DFT results

Compound  Symmetry  Functional  Result
ordered CuGaSe₀.₅S₁.₅  C2, no. 5  r2SCAN meta-GGA  C11 131 GPa; C12 66.3 GPa; C13 48.0 GPa; C22 112 GPa; C23 65.3 GPa; C33 132 GPa
La₂CoAuN  P4/mmm, no. 123  r2SCAN meta-GGA  C11 164 GPa; C12 61.7 GPa; C13 57.8 GPa; C33 239 GPa; C44 29.6 GPa; C66 36.0 GPa